Computed values

crystal	space group	system	theory	result	expt.
RbMo2SbO8	Cc, #9	-	r2SCAN+rVV10	mean atomic volume 14.1 Å3/atom	-
triclinic BaBeSi$_2$Te$_6$	P1	-	r2SCAN+rVV10	Debye-averaged speed of sound 1.79 km/s; fastest elastic wave speed in any crystal direction 3.48 km/s; minimum acoustic velocity v$_{min}$ over all propagation directions 1.05 km/s; polycrystalline acoustic impedance 15.3 MRayl; Cahill–Watson–Pohl κ$_L$,min at T = 300 K 0.34 W/m·K	-
rhombohedral LaAgO$_2$	R-3m	-	r2SCANh	ΔH$_f$ -2.39 eV atom⁻¹	-
rhombohedral BiScBr$_6$	R-3	-	r2SCAN+rVV10	mass density 4.98 g/cm3; energy above the convex hull of competing phases 50 meV per atom; cohesive energy E$_c$ 3.29 eV atom⁻¹	-
tetragonal Sc$_2$Au$_2$Sn	P4/mbm	(2 0 1) surface plane	r2SCAN meta-GGA	specific surface energy 1.11 J m⁻²	-
tetragonal ordered Cd$_{0.5}$Zn$_{0.5}$Te	P-4m2	-	PET-OMAD-S (machine-learned potential)	polycrystalline shear modulus in the Voigt-Reuss-Hill approximation 18.05 GPa; Hill Young's modulus E$_H$ 47.45 GPa; elastic stiffness constant C$_{11}$ 70.80 GPa; elastic stiffness constant C$_{12}$ 20.08 GPa; elastic stiffness constant C$_{13}$ 35.76 GPa; elastic stiffness constant C$_{33}$ 59.38 GPa	-
hexagonal LaScO$_3$	P-6m2	-	GGA-PBEsol	low-frequency dielectric constant 16.6	LaScO3 (Pnma): static permittivity = 30 (298 K)
CaRu2P2	I4/mmm	-	r2SCAN+rVV10	mass density 6.35 g/cm3; cohesive energy E$_c$ 5.56 eV atom⁻¹; electronic DOS g(E$_F$) 0.25 per eV per atom	-
beta-cristobalite SiO$_2$	I-42d	+1% biaxial strain in the (001) plane	GGA-PBEsol	min. optical phonon freq. at Γ (imag. as negative) 116.3 1/cm	-
tetragonal ordered Sn$_{0.25}$Si$_{0.75}$	P-4m2	-	HSE06 hybrid DFT	theoretical lowest direct bandgap 1.067 eV	-
monoclinic Cu$_3$InGa$_2$O$_6$	C2/m	-	GGA-PBEsol	compression modulus 154 GPa	-
tetragonal BaHfZn$_2$	P4/mmm	-	PET-MAD-S 1.6 (machine-learned potential)	ΔH$_f$ -0.08 eV atom⁻¹	-